Compound	Symmetry	Functional	Unit cell volume (hexagonal axes) [Å³]	Number of formula units Z
CsKI2	R-3m	r2SCAN+rVV10	591.7	3